Calculated properties

PBEsol+DMFT run on LuTi2Al4 (space group I4/mmm) finished: electronic specific heat coefficient = 18.347 mJ/(mol K²)